First-principles data

crystal & space group & functional & remark & result \\
\hline
Ba$_{2}$TeCl$_{2}$ & P$\bar{3}$m1, No. 164 & r²SCAN & - & volume of the conventional unit cell (Z = 1) 186.6 Å³ \\
NiSrPF & P4/nmm, No. 129 & r²SCAN & - & volume of the conventional unit cell (Z = 2) 132.4 Å³; volume per atom 16.55 Å³ \\
VLaGe$_{3}$ & P6$_{3}$/mmc, No. 194 & GGA-PBEsol & - & volume of the conventional unit cell 187.2 Å³; number of atoms in the cell 10; volume per atom 18.72 Å³ \\
LiPd4CuAl2 & R-3m & PET-OMat-S (machine-learned potential) & - & volume of the conventional unit cell (hexagonal axes) 332.2 Å³; number of atoms in the cell 24 \\
V$_{2}$SO$_{6}$ & P4$_{2}$/mnm, No. 136 & PBE+U & - & volume of the conventional unit cell 183.6 Å³; number of atoms in the cell 18 \\
Cu$_{4}$HgS$_{5}$ & I$\bar{4}$, No. 82 & SevenNet-0 (machine-learned potential) & - & volume of the conventional unit cell 383.5 Å³; number of atoms in the cell 20 \\
Al$_{3}$As$_{2}$Sb & I$\bar{4}$m2, No. 119 & SevenNet-0 (machine-learned potential) & - & volume of the conventional unit cell (Z = 2) 305.7 Å³; volume per atom 25.47 Å³ \\
Zr3I2Br4 & Cm & rev-vdW-DF2 & - & volume of the conventional unit cell 485.6 Å³; number of formula units Z 2 \\
Zr3SiS8 & P-3m1 & r2SCAN+D3(BJ) & - & volume of the conventional unit cell 259.9 Å³; number of atoms in the cell 12 \\
Sn$_{2}$CSi$_{5}$ & Cmm2, No. 35 & GGA-PBE & - & volume of the conventional unit cell 333.6 Å³; number of atoms in the cell 16 \\
ZrSiC$_{2}$ & P3m1, No. 156 & MACE-MPA-0 (machine-learned potential) & - & volume of the conventional unit cell 161.8 Å³; number of atoms in the cell 12; volume per atom 13.49 Å³ \\
In$_{6}$BAs$_{7}$ & R3m, No. 160 & GFN1-xTB (tight binding) & - & volume of the conventional unit cell (hexagonal axes, 42 atoms) 1087 Å³ \\
KGeO2(OH) & Cmc21 & r²SCAN & - & volume of the conventional unit cell (96 atoms) 1362 Å³; volume per atom 14.19 Å³ \\
Ta$_{3}$HfO$_{8}$ & Cmmm, No. 65 & SevenNet-l3i5 (machine-learned potential) & - & volume of the conventional unit cell 253.8 Å³; number of formula units Z 2 \\
AlGa$_{2}$Y$_{2}$N$_{5}$ & R3m, No. 160 & GGA-PBEsol & - & volume of the conventional unit cell (hexagonal axes) 409.9 Å³; number of atoms in the cell 30 \\
ZnPd$_{2}$Ti & Fm$\bar{3}$m, No. 225 & GGA-PBEsol & - & volume of the conventional unit cell (Z = 4) 231.2 Å³ \\
24R-SiC & - & r²SCAN & - & volume of the conventional unit cell (hexagonal axes, 48 atoms) 495.6 Å³ \\
K & Im$\bar{3}$m, No. 229 & LDA & - & volume of the conventional unit cell (2 atoms) 117.2 Å³; volume per atom 58.59 Å³ \\
CuGe & P2$_{1}$3, No. 198 & r²SCAN & - & volume of the conventional unit cell (8 atoms) 118.0 Å³ \\
CuAgIn2Te4 & Pm & PET-MAD-S 1.6 (machine-learned potential) & - & volume of the conventional unit cell 255.5 Å³; number of formula units Z 1 \\
PbSn$_{2}$Si & I$\bar{4}$2d, No. 122 & LDA & - & volume of the conventional unit cell 479.6 Å³; number of formula units Z 4 \\
Ba2ReNiO6 & Fm-3m & r²SCAN & doubtful & volume of the conventional unit cell 521.0 Å³; number of atoms in the cell 40 \\
AlGa$_{2}$PSb$_{2}$ & Imm2, No. 44 & r²SCAN & - & volume of the conventional unit cell 310.6 Å³; number of atoms in the cell 12 \\
ZnNa$_{2}$Ge$_{2}$Se$_{6}$ & I4/mcm, No. 140 & HSEsol & - & volume of the conventional unit cell 1127 Å³; number of formula units Z 4 \\